Computed values

Q: What does BEEF-vdW give for Hg3SeTe2 in I-4m2?
A: The conventional cell volume is 433.9 Å³, the number of atoms in the cell is 12 and the volume per atom is 36.16 Å³.

Task: estimate the MACE-MPA-0 (machine-learned potential) result for Na2BaPtO4 in I-4m2.
Answer: volume of the conventional unit cell 258.8 Å³ and number of atoms in the cell 16

Task: estimate the PET-OMat-S (machine-learned potential) result for ordered In0.75Ga0.25N in P3m1.
Answer: unit cell volume 120.1 Å³ and number of atoms in the cell 8

Task: estimate the PET-MAD-S 1.6 (machine-learned potential) result for AuYCaTe3 in Cmcm.
Answer: volume of the unit cell (Z = 4) 701.8 Å³ and volume per atom 29.24 Å³

Task: estimate the DFT (r2SCAN) result for Sn5Au6Sr3 in Pmmn.
Answer: volume of the unit cell (Z = 2) 680.4 Å³

Task: estimate the PET-MAD-S 1.6 (machine-learned potential) result for Hf3PtS8 in R-3m.
Answer: unit cell volume (hexagonal axes, Z = 3) 802.7 Å³ and volume per atom 22.30 Å³

Q: What does PBE+D3(BJ) give for VSn2Se3Te3 in P3m1?
A: The cell volume V is 230.0 Å³ and the number of atoms in the cell is 9.

Q: What does r2SCAN+U give for RuCoBa2O6 in C2/m?
A: The unit cell volume is 534.0 Å³ and the number of atoms in the cell is 40.

Q: What does r2SCAN+rVV10 give for Na2Zr(OH)6 in P-3?
A: The unit-cell volume is 141.0 Å³ and the number of atoms in the cell is 15.

Q: What does DFT (r2SCAN) give for CuLuTe2 in P3m1?
A: The cell volume (Z = 1) is 109.4 Å³.

Task: estimate the AM05 result for naquite (iron monosilicide).
Answer: unit cell volume 84.96 Å³, number of formula units Z 4 and volume per atom 10.62 Å³

Q: What does SG4 give for SnY2N in P6_3/mmc?
A: The conventional cell volume (Z = 2) is 161.2 Å³.

Task: estimate the OFR2 result for silver gallium disulfide (AgGaS2) in P3m1.
Answer: unit-cell volume (Z = 1) 73.96 Å³

Q: What does DFT (PBEsol) give for La2Zn in P4/mmm?
A: The cell volume (Z = 2) is 168.5 Å³.

Task: estimate the hybrid DFT (HSE06) result for Li3SbSe4 in I-42m.
Answer: volume of the unit cell 405.5 Å³ and number of atoms in the cell 16

Q: What does DFT (r2SCAN) give for lithium hexafluorobismuthate (LiBiF6) in P312?
A: The unit cell volume (Z = 1) is 103.0 Å³.

Q: What does mBEEF give for cubic Laves phase lanthanum dialuminide?
A: The volume of the unit cell is 526.7 Å³, the number of formula units Z is 8 and the volume per atom is 21.95 Å³.

Task: estimate the DFT (r2SCAN) result for CuNiIrBa in R3m.
Answer: conventional cell volume (hexagonal axes, Z = 3) 251.7 Å³ and volume per atom 20.98 Å³

Q: What does DFT-LDA give for NbTaP2 in Pc?
A: The volume of the conventional unit cell is 122.0 Å³, the number of formula units Z is 2 and the volume per atom is 15.26 Å³.

Q: What does SevenNet-0 (machine-learned potential) give for La2NiAg in P4/mmm?
A: The unit cell volume (Z = 1) is 98.34 Å³.

Task: estimate the r2SCAN+U result for Cs5NiO6 in P1.
Answer: volume of the conventional unit cell (24 atoms) 597.8 Å³

Q: What does DFT (r2SCAN) give for GdCs3F6 in I4/m?
A: The cell volume V is 481.4 Å³ and the number of atoms in the cell is 20.

Task: estimate the SevenNet-l3i5 (machine-learned potential) result for Ga2Ag2SO3 in C2.
Answer: unit-cell volume 252.9 Å³ and number of atoms in the cell 16

Q: What does HISS give for Al6Ir2CoNb3 in Cmmm?
A: The cell volume is 347.0 Å³, the number of formula units Z is 2 and the volume per atom is 14.46 Å³.

Q: What does DFT (r2SCAN) give for PbZr2Y in Cmcm?
A: The unit-cell volume (Z = 4) is 419.8 Å³.

Q: What does DFT (PBEsol) give for CoPd2Zn3 in P4/mmm?
A: The conventional cell volume (6 atoms) is 77.10 Å³.

Task: estimate the DFT (PBEsol) result for NiCo2Si6 in I4/mmm.
Answer: cell volume (Z = 2) 226.3 Å³

Q: What does PBE+D3(BJ) give for WTa2S6 in Cm?
A: The unit cell volume (18 atoms) is 326.6 Å³ and the volume per atom is 18.14 Å³.

Q: What does DFT (r2SCAN) give for Au2YSi2 in I4/mmm?
A: The unit-cell volume (Z = 2) is 183.7 Å³.

Q: What does hybrid DFT (HSE06) give for CaCo2N2 in I4/mcm?
A: The unit-cell volume (20 atoms) is 271.3 Å³.

Q: What does DFT-LDA give for V2MgCdO7 in C2?
A: The volume of the conventional unit cell (Z = 2) is 272.4 Å³.

Task: estimate the DFT (r2SCAN) result for palladium(II) hexafluoropalladate(IV) (PdF3) in P321.
Answer: unit cell volume 183.8 Å³ and number of atoms in the cell 12